| Compound | Symmetry | Method | Remark | Result |
|---|---|---|---|---|
| NaNiGe2O6 | C2/c, No. 15 | PBE+U | - | unit cell volume (Z = 4) 481.6 Å³; volume per atom 12.04 Å³ |
| AgInSn | P3m1 | PET-OMAD-S (machine-learned potential) | - | unit cell volume (Z = 1) 67.87 Å³ |
| Al8AsP3Sb4 | R-3m | DFT-PBEsol | - | unit cell volume (hexagonal axes) 941.5 Å³; number of atoms in the cell 48; volume per atom 19.61 Å³ |
| ZnMn2Te4 | Fd-3m, No. 227 | MACE-MPA-0 (machine-learned potential) | - | unit cell volume 1560 Å³; number of atoms in the cell 56; volume per atom 27.85 Å³ |
| HfTi3NbN5 | R3m | DFT-PBE | - | unit cell volume (hexagonal axes, Z = 3) 308.3 Å³ |
| Hg3Zn3Se2S2Te2 | Cm | DFT-r2SCAN | - | unit cell volume 642.1 Å³; number of formula units Z 2; volume per atom 26.76 Å³ |
| CoSi | P63/mmc | DFT-PBEsol | - | unit cell volume 48.11 Å³; number of atoms in the cell 4 |
| ZnGa2Cl6 | C2/c, No. 15 | r2SCAN+rVV10 | - | unit cell volume 937.8 Å³; number of formula units Z 4; volume per atom 26.05 Å³ |
| A-type Lu2O3 | - | PET-OMat-S (machine-learned potential) | - | unit cell volume (5 atoms) 63.31 Å³ |
| FePt6Cu | P4/mmm | EAM (force field) | - | unit cell volume 111.3 Å³; number of formula units Z 1 |
| RbLiTa2O6 | R32, No. 155 | DFT-PBEsol | - | unit cell volume (hexagonal axes) 372.3 Å³; number of formula units Z 3 |
| GeS2 | I-42d | DFT (LDA) | doubtful: it relaxed to a cell whose proportions differ from the given one's by over 8% | unit cell volume (12 atoms) 260.4 Å³ |
| Mg4La4BiP3O2 | Amm2, No. 38 | r2SCAN+D3(BJ)-ATM | - | unit cell volume 572.2 Å³; number of atoms in the cell 28 |
| Bi2TeSe5 | P-1, No. 2 | r2SCAN+rVV10 | - | unit cell volume 688.6 Å³; number of formula units Z 3; volume per atom 28.69 Å³ |
| In2SSe2 | P-6m2 | DFT-PBE | - | unit cell volume (5 atoms) 138.2 Å³; volume per atom 27.65 Å³ |
| La6PdGe2 | P-62m, No. 189 | DFT-r2SCAN | - | unit cell volume 264.2 Å³; number of formula units Z 1 |
| Zr3CN2 | P-3m1, No. 164 | DFT-PBE | doubtful | unit cell volume 74.82 Å³; number of atoms in the cell 6 |
| KNaHfF6 | P312, No. 149 | r2SCAN+SOC | - | unit cell volume (9 atoms) 157.0 Å³; volume per atom 17.45 Å³ |
| In31PTe32S16 | Cm, No. 8 | HSEsol | - | unit cell volume 5155 Å³; number of atoms in the cell 160; volume per atom 32.22 Å³ |
| Li2CdPuCl8 | P2/m, No. 10 | r2SCAN+U | - | unit cell volume (Z = 1) 297.7 Å³ |
| Ti3O(PO4)3 | P21/m, No. 11 | r2SCAN+U | - | unit cell volume 496.3 Å³; number of formula units Z 2 |
| DyZnPO | R-3m | DFT-r2SCAN | - | unit cell volume (hexagonal axes) 392.2 Å³; number of atoms in the cell 24 |
| NaMgSb | P4/nmm, No. 129 | r2SCAN+rVV10 | - | unit cell volume (Z = 2) 162.3 Å³ |
| FeNi4In5 | P4/mmm, No. 123 | DFT-r2SCAN | - | unit cell volume (10 atoms) 154.2 Å³; volume per atom 15.42 Å³ |